formula & symmetry & method & net spin magnetic moment including spin–orbit interaction [μB per formula unit] \\
\hline
Bi4F15 & R-3c & r2SCAN & 0.59 \\